Simulation summary

With DFT-r2SCAN, we obtain for rhombohedral BaPdAg2Ga4 (No. 166) a Bader volume averaged over Ba sites of 29.3 Å³, a Bader volume averaged over Pd sites of 18.2 Å³, a Bader volume averaged over Ag sites of 21.4 Å³ and a Bader volume averaged over Ga sites of 18.9 Å³.

With DFT-r2SCAN, we obtain for hexagonal BaCaPd4In2 (No. 187) a Bader volume averaged over Ba sites of 28.9 Å³, a Bader volume averaged over Ca sites of 13.9 Å³, a Bader volume averaged over Pd sites of 24.4 Å³ and a Bader volume averaged over In sites of 23.2 Å³.

With r²SCAN+rVV10, we obtain for triclinic Ce(H2PO2)3·H2O (No. 2) a Bader volume averaged over Ce sites of 16.9 Å³, a Bader volume averaged over H sites of 8.2 Å³, a Bader volume averaged over P sites of 4.8 Å³ and a Bader volume averaged over O sites of 16.6 Å³.

With DFT-r2SCAN, we obtain for La3Cu2Al7 (R-3m) a Bader volume averaged over La sites of 23.0 Å³, a Bader volume averaged over Cu sites of 21.3 Å³ and a Bader volume averaged over Al sites of 18.3 Å³.

With DFT-r2SCAN, we obtain for orthorhombic PtF4 (platinum(IV) fluoride) (No. 43) a Bader volume averaged over Pt sites of 12.3 Å³ and a Bader volume averaged over F sites of 12.8 Å³.

Calculations on tetragonal Mg14ZnNiO16 (No. 123) with r²SCAN+U yield a Bader volume averaged over Mg sites of 4.5 Å³, a Bader volume averaged over Zn sites of 8.4 Å³, a Bader volume averaged over Ni sites of 8.7 Å³ and a Bader volume averaged over O sites of 13.7 Å³.

Calculations on monoclinic RbTl2MoBr8 (No. 10) with r²SCAN+U+rVV10 yield a Bader volume averaged over Rb sites of 28.4 Å³, a Bader volume averaged over Tl sites of 26.2 Å³, a Bader volume averaged over Mo sites of 14.9 Å³ and a Bader volume averaged over Br sites of 36.8 Å³.

Calculations on hexagonal Ag3Zn (No. 194) with DFT-r2SCAN yield a Bader volume averaged over Ag sites of 17.4 Å³ and a Bader volume averaged over Zn sites of 13.7 Å³.